Simulation summary

- triclinic C12H20N2NiO12 [P-1]: r²SCAN+U+rVV10 nickel site moment 1.74 Bohr magnetons
- triclinic Co5Ni4Ir [P1]: r2SCAN iridium site moment 0.71 Bohr magnetons
- Rb2VO3 [Cmcm]: r²SCAN+U vanadium site moment 0.75 Bohr magnetons
- Li5UO6 [C2/m]: r2SCAN uranium site moment 0.05 Bohr magnetons
- quadruple perovskite NaCu3Ru4O12: r²SCAN+U copper site moment -0.54 Bohr magnetons, ruthenium site moment 1.12 Bohr magnetons, oxygen site moment 0.13 Bohr magnetons